{"compound": "Bi4Se7Si", "space_group": "P-3m1", "method": "r2SCAN+rVV10 shifted to the HSE06 gap", "refractive index at 589 nm (across c)": 5.59, "refractive index at 589 nm (along c)": 5.82}
{"compound": "Cd3HgO4", "space_group": "Pm-3m", "method": "HSE", "density of states within about 0.2 eV of the Fermi level [states/eV per atom]": 0.073}
{"compound": "Cd4SSe2Te", "space_group": "P4mm", "method": "GGA-PBEsol", "remark": "without LO-TO splitting", "highest zone-center phonon frequency [cm-1]": 234}
{"compound": "MnS6SnTa", "space_group": "P3m1", "method": "optPBE-vdW", "density of states within about 0.2 eV of the Fermi level [states/eV per atom]": 0.342, "spin polarisation near the Fermi level [%]": -33.51, "largest spin moment on one atom [μB]": 3.002}
{"compound": "NbRhAg2", "space_group": "P4/mmm", "method": "PET-OMAD-S (machine-learned potential)", "remark": "without LO-TO splitting", "highest zone-center phonon frequency [cm-1]": 221}
{"compound": "Ca2Au4Zn3In", "space_group": "P-4m2", "method": "r²SCAN", "electrons per atom (filled shells, In 5p)": 2.8, "band centre from the Fermi level (filled shells, In 5p) [eV]": -3.14}
{"compound": "Ti2W", "space_group": "P-3m1", "method": "r2SCAN+rVV10", "shear modulus [GPa]": 54, "Young's modulus [GPa]": 147}
{"compound": "Ge2Ir2LaMg", "space_group": "P-3m1", "method": "r²SCAN", "permittivity at 633 nm (ε1)": 0.65, "permittivity at 633 nm (ε2)": 18}
{"compound": "Ba3Fe2O9Sr", "space_group": "P-3m1", "method": "r2SCAN+U", "Neel temperature [K]": 42, "mean field temperature [K]": 92, "Curie Weiss temperature [K]": 73, "magnon bandwidth [meV]": 40, "fastest magnon speed [km/s]": 1.8, "slowest magnon speed [km/s]": 1.2}
{"compound": "InSbSe3", "space_group": "Cmc21", "method": "HSE06 + spin-orbit coupling", "undoped Seebeck coefficient (a, 300 K) [μV/K]": -236, "undoped Seebeck coefficient (a, 900 K) [μV/K]": -22, "undoped Seebeck coefficient (b, 300 K) [μV/K]": -638, "undoped Seebeck coefficient (b, 600 K) [μV/K]": -334, "undoped Seebeck coefficient (b, 900 K) [μV/K]": -262}
{"compound": "NbNiPt2", "space_group": "Pmmn", "method": "r²SCAN", "calculated band gap with spin-orbit coupling [eV]": 0.00}
{"compound": "PrPt2(111) [Fd-3m]/MoP(0001) [P-6m2] interface", "method": "r2SCAN+rVV10", "work of separation [J/m²]": 3.70, "shortest distance across [Å]": 2.41, "contact potential [eV]": -1.86}